First-principles data

compound  symmetry  case  method  remark  result
Na2Li(NH2)3  P42/m  -  DFT (r2SCAN)  -  electron mass (in the ab plane) 0.47 m_e; electron mass (along c) 0.52 m_e
Cs2GeSe4  C2/m, No. 12  p-type transport  r²SCAN+SOC  -  highest power factor over relaxation time (300 K) 8.9 ×10¹⁰ W/(m K² s); highest power factor over relaxation time (600 K) 16 ×10¹⁰ W/(m K² s); highest power factor over relaxation time (900 K) 18 ×10¹⁰ W/(m K² s)
HoTeH  P-6m2  -  DFT (PBEsol)  not the ground state  density of states within about 0.2 eV of the Fermi level 2.329 states/eV per atom; mean Fermi velocity 0.493 10⁵ m/s; spin polarisation near the Fermi level -91.44 %; largest spin moment on one atom 3.706 μB
Eu2AlH7  C2/c  -  hybrid DFT (HSE06)  -  calculated band gap 2.0 eV
Sr4CoMn2O9  P1  -  r²SCAN+U  -  formation energy -2.6 eV per atom
AgCuIn2S4(103) surface  I-42m, No. 121  outermost layer a half-occupied layer of Ag, subsurface S  DFT (r2SCAN)  -  mean surface energy 0.47 J/m²; mean tensile surface stress averaged over directions 0.3 N/m
thulium formate  R3m, No. 160  -  DFT (r2SCAN)  4f levels left out  energy above hull 132 meV/atom; density 4.26 g/cm³
Y6RuSb2  P-62m, No. 189  -  r²SCAN+rVV10  -  log moment slope with log volume 0.31; hydrostatic bulk modulus 68.0 GPa
CeMn(AsO4)2  I-4m2  at 300 K  r²SCAN+U  -  frequency below which heat is carried (50%) 69 cm-1; frequency below which heat is carried (90%) 261 cm-1
BaLu2Te4  Pnma  -  r²SCAN+rVV10 shifted to the HSE06 gap  -  refractive index at long wavelengths 2.76; electronic permittivity 7.62; refractive index at 589 nm 3.13; birefringence at long wavelengths 0.059; birefringence at 589 nm 0.132; onset of direct absorption at 1 per μm 2.21 eV
non-crystalline Zr70Si23P7  -  -  DFT (r2SCAN)  a learned potential made the glass  density 5.952 g/cm³; mean coordination 11.823; mean bond length 3.064 Å; formation energy -0.573 eV/atom
ScTaO4  P21/c  -  DFT (r2SCAN)  -  distance to the next valence band 0.26 eV